Calculated properties

When ordered Zr0.875Ti0.125NbO3N [P1] is calculated with HSE06, the ε(0) is 25.0. We ran r2SCAN shifted to the HSE06 gap on Ce(PO4)Cl [C2/m] and found that its computed absorption onset relative to the band gap is 0.14 eV, its threshold energy for direct absorption of 10 per micrometer is 2.55 eV, its direct absorption coefficient at 589 nm is 0.00 per μm and its limiting efficiency of a 0.5-micrometre-thick solar cell based on the direct absorption spectrum is 14.7 %. When tantalum ditelluride [C2/m] is calculated with r2SCAN+rVV10, the monolayer ionization energy is 4.73 eV, the electron affinity of an isolated layer is 4.51 eV, the out-of-plane distance between a layer's outermost nuclei is 3.35 Å, the interlayer spacing in the crystal is 6.87 Å and the shortest interlayer contact is 4.06 Å. When Cu3Mn4O12Sr [Im-3] is calculated with r2SCAN+U, the enthalpy of formation is -1.71 eV per atom.